Task: estimate the DFT (PBEsol) result for CaBa7O8 (P-6m2, hexagonal).
Answer: conventional cell volume 305.7 Å³ and number of formula units Z 1